{"formula": "C18H16O4S2", "sg": "#14", "xc": "HSE06+D3", "unit cell volume [Å³]": 810.6, "number of atoms in the cell": 80}
{"formula": "TaNiCo2Cu2", "sg": "Imm2", "xc": "optB88-vdW", "unit cell volume [Å³]": 146.4, "number of formula units Z": 2, "volume per atom [Å³]": 12.20}
{"formula": "TaVO5", "sg": "I4mm", "xc": "PET-MAD-S 1.6 (machine-learned potential)", "unit cell volume [Å³]": 236.7, "number of formula units Z": 2, "volume per atom [Å³]": 16.91}
{"formula": "AuCu2In4", "sg": "#12", "xc": "LDA", "unit cell volume (Z = 2) [Å³]": 274.6}
{"formula": "BiNi3Pd6Sn2", "sg": "#156", "xc": "SevenNet-l3i5 (machine-learned potential)", "unit cell volume (12 atoms) [Å³]": 191.3}
{"formula": "AlMn2O6", "sg": "#162", "xc": "PBEsol", "unit cell volume (9 atoms) [Å³]": 79.79, "volume per atom [Å³]": 8.866}
{"formula": "Al3InLa2", "sg": "#25", "xc": "PET-OMAD-S (machine-learned potential)", "unit cell volume [Å³]": 145.3, "number of formula units Z": 1}
{"formula": "Mg2SeTe", "sg": "#115", "xc": "PBEsol+D3(BJ)", "unit cell volume [Å³]": 114.3, "number of formula units Z": 1}